Simulation summary

compound & space group & case & theory & remark & result \\
\hline
Cs$_2$CoU$_3$O$_{12}$ & R$\bar{3}$m & - & r²SCAN+U & - & computed bandgap energy 1.4 eV \\
Sr$_5$In$_4$Al & P4/mmm & - & r2SCAN & - & intraband plasma frequency 5.35 eV; root-mean-square Fermi velocity 8.53 ×10⁵ m/s; ρ·λ 15.1 ×10⁻¹⁶ Ω m²; minimum plasma frequency 5.11 eV; largest intraband plasma frequency 5.47 eV; product of resistivity and electron mean free path along the most favourable axis 14.2 ×10⁻¹⁶ Ω m² \\
Mn$_2$CoSn & Imm2 & isolated Si impurity & r2SCAN & it replaces Sn; with a chemical potential of 0.0 eV for the replaced atom & E$_{sol}$ relative to the pure solute element -0.53 eV \\
VNi$_{15}$Sn$_4$ & P4/mmm & - & r2SCAN & - & DOS at E$_F$ 0.24 per eV per atom \\
(C$_4$H$_4$N$_2$)(C$_6$H$_2$O$_4$Cl$_2$) & P$\bar{1}$ & - & r²SCAN+rVV10 & - & energy above the convex hull 336 meV atom⁻¹; cohesive energy E$_c$ 5.06 eV atom⁻¹; density 1.77 g cm⁻³ \\
Sc$_2$HfCuAu$_2$Zn$_3$ & Amm2 & - & r2SCAN & - & bulk modulus K 118 GPa \\
CoNiP & P4/nmm & -3% biaxial strain in the (100) plane & WC & - & cell volume per atom 10 Å^3/atom \\
TlGdMo$_2$O$_8$ & P$\bar{3}$m1 & - & r2SCAN & - & Bader volume averaged over Tl sites 29.6 Å3; Bader volume averaged over Gd sites 15.0 Å3; Bader volume averaged over Mo sites 11.5 Å3; Bader volume averaged over O sites 19.4 Å3 \\
Mg$_6$In$_2$Ga & C2/m & - & r2SCAN & - & real part of the dielectric function at 633 nm -35; imaginary permittivity ε″ at 633 nm 19 \\
GeP7 & P21/c & holes & HSE06+SOC & - & thermopower S with 1e+18 carriers/cm³ at 300 K 444 uV/K; thermopower S with 1e+19 carriers/cm³ at 300 K 250 uV/K; thermopower S with 1e+20 carriers/cm³ at 300 K 90 uV/K; thermopower S with 1e+21 carriers/cm³ at 300 K 23 uV/K \\
RbNb$_6$S$_8$ & P$\bar{6}$ & - & r²SCAN with the coupling to phonons & - & electronic specific heat coefficient γ calculated with r2SCAN 7.01 mJ/(mol K²) \\
Na$_4$EuGe$_2$Te$_6$ & C2 & - & r²SCAN+rVV10 & - & conduction-band density-of-states effective mass 0.99 mₑ; N$_C$ (300 K) 2.5e+19 cm^-3; spacing of the two lowest conduction bands in the spin channel of the CBM 0.21 eV; m$_{dh}$* 32 mₑ; valence band effective density of states N$_v$ at 300 K 4.6e+21 cm^-3; ΔE to next VB (same spin) 0.00 eV \\
Ni$_3$Sb$_2$Te$_2$ & C2/m & - & r2SCAN & - & Sb-site V$_{zz}$ 12.8 ×10²¹ V/m²; EFG asymmetry (Sb) 0.15; Sb quadrupolar coupling magnitude 169 MHz; max. NQR freq. (Sb) 50.3 MHz; Te-site V$_{zz}$ -19.5 ×10²¹ V/m²; EFG asymmetry (Te) 0.38 \\
Rh2NiAl4 & R-3m & (0001) surface, 6.7 Å film & HISS & - & density of states N(E) averaged over approximately E$_F$ ± 0.2 eV 0.326 states/eV per atom \\
CaRhSn2 & Cmcm & - & r2SCAN & - & Drude plasma frequency in the a direction 4.9 eV; b-axis plasma energy 3.6 eV; plasma frequency ω$_p$ along c 4.0 eV \\
Sr$_3$In$_3$Al$_2$ & C2/m & - & r2SCAN & - & mean net atomic charge of Sr from Bader analysis 1.31 e; mean net atomic charge of In from Bader analysis -1.07 e; mean net atomic charge of Al from Bader analysis -0.36 e \\
VPd$_5$ & Cmmm & - & r2SCAN & - & ρλ along the worst axis 19.6 ×10⁻¹⁶ Ω m² \\
Pd$_7$AgAs$_2$ & I4/mmm & - & r2SCAN & - & reflectance at a wavelength of 450 nm 51 %; reflectance at a wavelength of 550 nm 52 %; reflectance at a wavelength of 633 nm 55 %; reflectance at a wavelength of 650 nm 55 % \\
double perovskite Sr$_2$LuBiO$_6$ & - & - & r2SCAN & - & frequency of the most intense IR-active phonon 259 cm-1; integrated molar absorption coefficient of the strongest IR band 1043 km/mol; infrared intensity sum 7590 km/mol; wavenumber of the highest-lying longitudinal polar phonon 641 cm-1 \\
Zr$_6$Rh$_5$Cu & Immm & - & r2SCAN & - & ΔE$_f$ -0.7 eV atom⁻¹ \\
AcPuPO$_2$ & Cmcm & - & HSE06 & - & computed smallest valence-to-conduction band separation at the same k-point 0.85 eV \\
Mg2FeO4 & Fd-3m & - & r²SCAN+U & - & distance between the nearest iron and oxygen atoms 1.85 Å; distance between the nearest magnesium and oxygen atoms 2.06 Å \\
Mg$_5$Ag$_3$ & I4/mmm & - & r2SCAN & - & distance between the nearest magnesium and silver atoms 2.83 Å; nearest-neighbour Mg–Mg distance 2.96 Å \\
Mn3Ni5 & Cmmm & - & r2SCAN & - & distance between the nearest manganese and nickel atoms 2.49 Å \\